Computed values

Calculations on amorphous Ti42Bi33Nb25 oxide with r2SCAN+rVV10 (remark: a learned potential made the glass) yield a Cahill-Watson-Pohl minimum thermal conductivity at room temperature of 0.80 W/m-K, a Cahill-Pohl lower limit to the thermal conductivity at high T of 0.87 W/m-K, a P-wave velocity V_P of 4.38 km/s and a transverse sound speed c_T of 2.26 km/s.
With PET-OMat-S (machine-learned potential), we obtain for WMo4Si3 (I4/mcm) a VRH shear modulus G of 123.3 GPa, a VRH-averaged elastic modulus E of 315.1 GPa, an elastic constant C11 of 446.3 GPa, an elastic constant C12 of 170.4 GPa, an elastic constant C13 of 120.6 GPa and an elastic constant C33 of 417.0 GPa.
With DFT-r2SCAN, we obtain for MgAg3Ga3 (R-3) a main component V_zz of the EFG tensor at Ga of -8.20 ×10²¹ V/m², a η_Q(Ga) of 0.47, an unsigned quadrupole coupling constant (QCC) of Ga of 33.9 MHz and a highest pure quadrupole resonance frequency of gallium of 17.6 MHz.
With DFT-r2SCAN, we obtain for Ra2CuO3 (Immm) a net magnetic moment μ of 0.00 μB per atom.
With DFT-r2SCAN, we obtain for CaNi2Pt (R-3m) an electronic DOS at the Fermi energy of 0.58 per eV per atom.
Calculations on a Hf dopant on a Ga site complexed with a S dopant on an O site in beta-gallium(III) oxide (C2/m) with DFT-r2SCAN (remark: Hf_Ga–S_O(+5) may not be converged; the host may rearrange around Hf_Ga–S_O(+5)) yield a metastable trap level E_t − E_v (5+/4+) of 0.38 eV.
With r2SCAN+U+rVV10, we obtain for Pb3TiO4 (P2_1/m) (no spin) a calculated density of 9.02 g/cm3 and a density of states at the Fermi level of 0.08 per eV per atom.
Calculations on CdS (cadmium sulphide) (Pmmn) with r2SCAN + SOC yield a hole-band spin splitting of 0.00 meV, a valence-band spin-splitting coefficient α of 0.00 eV Å, a conduction-electron spin splitting of 0.00 meV and a conduction-band spin-splitting constant α of 0.00 eV Å.
Calculations on Fe2P2O7 (ferrous pyrophosphate) (C2/m) with PBEsol+DMFT yield a highest long-lived on-site d-electron moment in the paramagnetic (PM) phase of 3.874 μB and a maximum equal-time d-shell moment of 3.891 μB.
With DFT-r2SCAN, we obtain for ScMg2In (Amm2) a partial DOS of Sc 3d states at E_F per eV and Sc atom of 1.16, a partial DOS of In 5s states at E_F per eV and In atom of 0.031 and a partial DOS of In 5p states at E_F per eV and In atom of 0.24.
Calculations on AuCu3 (Pmm2) with DFT-HSE06 yield a near-Fermi-level density of states (DOS, window half-width ≈ 0.2 eV) of 0.240 states/eV per atom and an average Fermi velocity of 12.04 10⁵ m/s.
Calculations on ordered CdSiAs1.5P0.5 (C2) with r2SCAN + SOC yield an intrinsic Seebeck coefficient at 900 K with DOS scattering of -556 μV/K.
Calculations on ordered Ga0.25Al0.75N (Pmn2_1) with DFT-r2SCAN yield a c_V(298 K) of 0.600 J/g·K.
Calculations on Sr2BiInO6 (P2_1/c) with DFT-r2SCAN yield an unsigned quadrupole coupling constant (QCC) of Bi of 31.6 MHz, a highest pure quadrupole resonance frequency of bismuth of 5.03 MHz, a main component V_zz of the EFG tensor at In of -1.32 ×10²¹ V/m², a η_Q(In) of 0.85, an unsigned quadrupole coupling constant (QCC) of In of 24.7 MHz and a highest pure quadrupole resonance frequency of indium of 3.86 MHz.
Calculations on holes in ErAgSi (P-62m) with r2SCAN + SOC (remark: The undoped crystal's own electrons and holes change the coefficient by 10 μV/K or more up to 10²¹ per cm³ at 300 K, up to 10²¹ at 600 K and up to 10²¹ at 900 K, and the second set's often at heavier doping and lower temperature too. Those values, of which some even have their sign reversed, hang on the overlap, and on giving electrons and holes the same relaxation time. r2SCAN can close a real gap. In the DFT code and without spin-orbit coupling, HSE06 gives these bands no gap) yield a peak relaxation-time-normalized power factor at room temperature of 4.3 ×10¹⁰ W/(m K² s), a peak relaxation-time-normalized power factor at 600 K of 9.8 ×10¹⁰ W/(m K² s) and a peak relaxation-time-normalized power factor at 900 K of 14 ×10¹⁰ W/(m K² s).
Calculations on Mg2Mo3O8 (P6_3mc) (temperature: 300) with Boltzmann equation in PET-MAD, on a structure that the potential relaxed and DFT didn't yield a κ_C/(κ_P + κ_C) at room temperature (phonon BTE, ML potential) of 2.05 %, a four-phonon scattering fraction for heat-carrying phonons at room temperature (BTE, MLIP) of 2.9 %, a phonon mean free path at 50% cumulative lattice thermal conductivity at room temperature (BTE, machine-learning potential) of 72.7 nm, a phonon thermal conductivity along a at room temperature from the BTE with MLIP force constants of 20.29 W/m-K, a lattice contribution to the thermal conductivity along b at room temperature (Boltzmann transport, ML interatomic potential) of 20.29 W/m-K and a c-axis phonon thermal conductivity κ_ph at room temperature (Boltzmann transport equation, MLFF) of 9.31 W/m-K.
Calculations on AgAsOSe (P2_1) with DFT-r2SCAN yield an elastic tensor component C11 of 48.5 GPa, an elastic tensor component C12 of 25.7 GPa, an elastic tensor component C13 of 22.0 GPa, an elastic tensor component C22 of 45.0 GPa, an elastic tensor component C23 of 12.4 GPa and an elastic tensor component C33 of 27.1 GPa.
With DFT-r2SCAN, we obtain for K2ZrF6 (potassium fluorozirconate) (Cmcm) an electron effective mass of 32.00 m₀.
With DFT-r2SCAN, we obtain for In4N2PAs (Pm) a lattice constant a of 6.469 Å, a b-axis lattice constant of 3.854 Å, a lattice constant c of 6.712 Å, a calculated density of 5.886 g/cm3, a mean nearest-neighbor separation of 2.284 Å and a lattice angle β of the conventional cell of 90.05 °.
With DFT-r2SCAN, we obtain for Li3Y2AcS6 (C2/m) an electron effective mass of 0.56 m₀.
Calculations on La4Ni3Ge (Pmm2) with DFT-r2SCAN yield a ⟨ε_2^inter⟩ (800–2500 nm) of 35.
Calculations on Cs2GdScSe4 (P-3m1) with r2SCAN+rVV10 yield an effective mass of holes in the a–b plane of 0.64 m₀ and a m_h* along c of 18 m₀.
Calculations on CuBSeS (Cc) with DFT-HSE06 yield a calculated direct gap E_g^dir of 2.37 eV and a calculated E_g (with SOC) of 2.36 eV.
Calculations on Na2Ga2Te3 (C2/m) with r2SCAN+rVV10 yield an electron effective mass in a direction tilted 3 degrees from the a axis of 0.30 m₀, an electron mass 3° off the ab-plane normal of 0.54 m₀ and a conduction-band effective mass along b of 0.81 m₀.
Calculations on SOI2 (P2_1/m) with SevenNet-l3i5+D3(BJ) (machine-learned potential) (remark: without LO-TO splitting) yield a top zone-centre optical mode of 1114 1/cm.
With DFT-r2SCAN, we obtain for V2NiRu (P4/mmm) a net magnetic moment μ of 0.00 μB per atom.
With r2SCAN+rVV10, we obtain for ZrVPt2Se8 (P2/m) a formation energy per atom of -0.73 eV/atom.
Calculations on half-Heusler MgCuSb (F-43m) with r2SCAN + SOC (remark: The undoped crystal's own electrons and holes change the coefficient by 10 μV/K or more up to 10²¹ per cm³ at 300 K, up to 10²¹ at 600 K and up to 10²¹ at 900 K, and the second set's often at heavier doping and lower temperature too. Those values hang on the overlap, and on giving electrons and holes the same relaxation time. r2SCAN can close a real gap. HSE06 gives these bands no gap) yield a Seebeck coefficient S of the undoped material at room temperature of 0 μV/K, a Seebeck coefficient S of the undoped material at 600 K of 0 μV/K and a Seebeck coefficient S of the undoped material at 900 K of 0 μV/K.
Calculations on a F dopant on a S site in ordered Mg0.25Hg0.25Cd0.5S (I-42m) with r2SCAN+rVV10 with HSE06 band edges yield a trap level E_t − E_v (1+/1−) of 1.72 eV and a trap depth E_c − E_t (1+/1−) of 0.50 eV.
With r2SCAN+U, we obtain for CaMg14NiO16 (Pmmm) a K_0 of 163 GPa.
With DFT-HSE06, we obtain for K2Al2As2O7 (P-3m1) a calculated band gap E_g of 5.66 eV.
With r2SCAN+U+rVV10, we obtain for Mn(N2H5)2(SO4)2 (manganese hydrazinium sulfate) (P-1) a max. phonon frequency of 3460 1/cm, a highest zone-center longitudinal optical phonon frequency of 3460 1/cm, a mean phonon frequency of 1050 1/cm, an equivalent Debye temperature for the first phonon frequency moment of 2015 K, a largest phonon band gap of 1379 1/cm and a ZPVE of 195.3 meV atom⁻¹.